First-principles data

r²SCAN+rVV10 run on α-PbO (P4/nmm) finished: mass-specific isochoric heat capacity at 298 K = 0.197 J/g·K
r²SCAN run on KOH (P21/c) finished: mass-specific isochoric heat capacity at 298 K = 0.926 J/g·K
r²SCAN run on NdNbO4 (C2/c) finished: mass-specific isochoric heat capacity at 298 K = 0.382 J/g·K
r²SCAN+rVV10 run on Ba3Pb2Cl10 (R-3m) finished: mass-specific isochoric heat capacity at 298 K = 0.307 J/g·K
r²SCAN+rVV10 run on CuInGa4Te8 (P-42m) finished: mass-specific isochoric heat capacity at 298 K = 0.228 J/g·K
r²SCAN run on Li4NH (I41/a) finished: mass-specific isochoric heat capacity at 298 K = 2.31 J/g·K
r²SCAN+rVV10 run on Cs2GaSb2 (Pnma) finished: mass-specific isochoric heat capacity at 298 K = 0.210 J/g·K
r²SCAN+U run on Sr4MnF10 (I4/m) finished: mass-specific isochoric heat capacity at 298 K = 0.567 J/g·K